{"compound": "Ca6N3H2I", "space_group": "P-3m1", "method": "r2SCAN shifted to the HSE06 gap+SOC", "refractive index at 589 nm (across c)": 2.29, "refractive index at 589 nm (along c)": 2.39}
{"compound": "ordered Ba0.5Sr1.5MgP2", "space_group": "Cm", "method": "r2SCAN", "mean electronic relative permittivity": 7.071, "long-wavelength refractive index (mean over directions)": 2.659}
{"compound": "SnYCa2O", "space_group": "P4/mmm", "method": "r2SCAN", "states at the Fermi level [per eV per atom]": 0.49}
{"compound": "Pt3NiTl2Se6", "space_group": "P-3m1", "method": "r2SCAN+SOC", "r2SCAN gap with the coupling [eV]": 0.00}
{"compound": "AcGe3", "space_group": "P63/mmc", "method": "r2SCAN", "density [g/cm³]": 7.82, "energy above competing phases [meV/atom]": 87, "cohesive energy [eV/atom]": 4.24, "states at Fermi level [per eV per atom]": 0.41}
{"compound": "ScZr2Rh", "space_group": "Immm", "method": "r2SCAN", "colour CIELAB (L*)": 81, "colour CIELAB (a*)": -2, "colour CIELAB (b*)": 6, "colour CIELAB (C*)": 6}
{"compound": "non-crystalline Ge23Sb23Ga13Se41", "method": "r2SCAN+rVV10", "remark": "a learned potential made the glass; this method failed its lab check; its conductivities tend to be low", "Allen-Feldman thermal conductivity at 300 K [W/(m K)]": 0.179, "thermal diffusivity at 300 K [mm²/s]": 0.126}
{"compound": "Pd2B", "space_group": "C2/m", "method": "r2SCAN", "formation energy [eV/atom]": -0.17}
{"compound": "Al2La2Se", "space_group": "R-3m", "method": "r2SCAN+rVV10", "formation energy [eV/atom]": -1.24}
{"compound": "Al9Ag2La3", "space_group": "Immm", "method": "r2SCAN", "states at the Fermi level per eV per atom of its element (La 5d)": 0.83, "states at the Fermi level per eV per atom of its element (La 4f)": 0.071, "states at the Fermi level per eV per atom of its element (Ag 4d)": 0.080, "states at the Fermi level per eV per atom of its element (Al 3p)": 0.22}
{"compound": "TbInO3", "space_group": "P63cm", "method": "r2SCAN", "remark": "4f levels left out", "energy above hull [meV/atom]": 0.0, "density [g/cm³]": 7.57}
{"compound": "GaAlS2Te", "space_group": "P43", "method": "PBEsol", "shear modulus (Hill average) [GPa]": 19.93, "Young's modulus (Hill average) [GPa]": 48.23, "highest zone-centre vibration of the computed cell [cm⁻¹]": 436.9, "energy relative to the Pmm2 order [meV/atom]": 0.266, "Poisson's ratio (Hill average)": 0.210, "longitudinal speed of sound in a polycrystal [km/s]": 3.768}
{"compound": "Mo5Ta", "space_group": "C2/m", "method": "r2SCAN", "mean Bader basin volume (Ta) [Å³]": 15.1, "mean Bader basin volume (Mo) [Å³]": 16.2}
{"compound": "MoSnHfO6", "space_group": "P42nm", "method": "r2SCAN shifted to the HSE06 gap", "refractive index at long wavelengths": 2.23, "electronic permittivity": 4.96, "birefringence at long wavelengths": 0.162, "birefringence at 589 nm": 0.746, "onset of direct absorption at 1 per μm [eV]": 1.90}
{"compound": "NiLaBN", "space_group": "P4/nmm", "method": "r2SCAN", "absorption of a small sphere in water (400 to 700 nm) [μm²/μm³]": 18, "absorption of a small sphere in water (700 to 1350 nm) [μm²/μm³]": 15}
{"compound": "Sr4Pt3Ge", "space_group": "Pmm2", "method": "r2SCAN", "shear modulus [GPa]": 19.2, "Young's modulus [GPa]": 50.9, "Poisson ratio": 0.32, "density [g/cm³]": 7.55, "hydrostatic bulk modulus [GPa]": 47.4, "universal anisotropy index": 0.25}